Calculated properties

V6FeIr in Amm2; DFT-r2SCAN; cell volume 207.7 Å³; number of formula units Z 2
PdNi<sub>5</sub>Ti<sub>2</sub> in C222; DFT-PBEsol (remark: doubtful: it relaxed to a cell whose proportions differ from the given one's by over 8%); cell volume 190.8 Å³; number of formula units Z 2
Ba<sub>4</sub>Se<sub>3</sub>S in Pm-3m; PET-OMat-S (machine-learned potential); cell volume (8 atoms) 291.9 Å³
GdTmAg2O4 in P-3m1; DFT-r2SCAN; cell volume (Z = 1) 131.5 Å³
pyrite-type ZnS<sub>2</sub>; DFT-r2SCAN; cell volume (Z = 4) 210.6 Å³
BiZn<sub>3</sub>Ca<sub>3</sub>Sb<sub>2</sub>H<sub>3</sub> in R3; DFT-r2SCAN; cell volume (hexagonal axes) 719.4 Å³; number of atoms in the cell 36
K2PbSnS4 in Pmn21; r2SCAN+rVV10; cell volume 517.8 Å³; number of atoms in the cell 16; volume per atom 32.36 Å³
Sn<sub>2</sub>CuAgNi<sub>4</sub> in P4/mmm; DFT-PBE; cell volume 113.3 Å³; number of atoms in the cell 8
Ga<sub>4</sub>InSb<sub>5</sub> in Imm2; SevenNet-l3i5 (machine-learned potential); cell volume 618.7 Å³; number of formula units Z 2
Au<sub>5</sub>Ag<sub>3</sub> in I4/mmm; DFT-PBE; cell volume 284.5 Å³; number of atoms in the cell 16
Zn<sub>2</sub>Cd<sub>3</sub>SeS<sub>3</sub>Te in Cm; DFT-HSE06; cell volume 507.9 Å³; number of formula units Z 2
Rh<sub>2</sub>NbZr<sub>2</sub> in Immm; BEEF-vdW; cell volume (Z = 2) 192.3 Å³; volume per atom 19.23 Å³
MgSiO<sub>3</sub> post-perovskite; DFT-PBEsol; cell volume 163.6 Å³; number of atoms in the cell 20
MgNa<sub>4</sub>Si<sub>2</sub>Se<sub>6</sub> in C2; DFT-r2SCAN; cell volume (Z = 2) 609.5 Å³
As<sub>2</sub>Te<sub>3</sub> in Pnma; r2SCAN+rVV10; cell volume 642.4 Å³; number of atoms in the cell 20
NiCuSn in P3m1; DFT-r2SCAN; cell volume (6 atoms) 99.19 Å³